Calculated properties

ZrV6Sn6 (space group P6/mmm) was studied in DFT (r2SCAN), where its unit cell volume equals 237.5 Å³ and its number of formula units Z equals 1.